Calculated properties

- Sr4MnRuO8 in No. 65: r²SCAN+U volume of the unit cell 384.4 Å³, number of atoms in the cell 28
- KInSn in No. 216: GGA-PBEsol unit cell volume (Z = 4) 389.3 Å³
- CsNa3U4Mo2O20 in No. 2: r²SCAN cell volume V 490.8 Å³, number of formula units Z 1
- Bi2Nb3S6 in P63/mcm: r²SCAN conventional cell volume (Z = 2) 502.9 Å³, volume per atom 22.86 Å³
- HgMg2S2Te in P3m1: GGA-PBEsol conventional cell volume 318.2 Å³, number of formula units Z 2, volume per atom 26.52 Å³
- Rb2SnZn2Te4 in No. 12: HSE cell volume V 626.6 Å³, number of formula units Z 2, volume per atom 34.81 Å³
- Zn2PdAuO4 in No. 10: HSE volume of the unit cell (16 atoms) 206.1 Å³, volume per atom 12.88 Å³
- wurtzite aluminum antimonide: AM05 unit cell volume 118.7 Å³, number of atoms in the cell 4
- KHgSe in No. 12: PET-MAD-S 1.6+D3(BJ) (machine-learned potential) conventional cell volume 363.0 Å³, number of formula units Z 4
- AlB5N6 in R3: r²SCAN unit-cell volume (hexagonal axes) 237.7 Å³, number of formula units Z 3, volume per atom 6.604 Å³
- Al2InGa2As5 in Cm: r²SCAN unit cell volume (20 atoms) 477.0 Å³
- ordered In0.5Ga0.5P0.5As0.5 in No. 156: HSE volume of the conventional unit cell (12 atoms) 292.0 Å³, volume per atom 24.33 Å³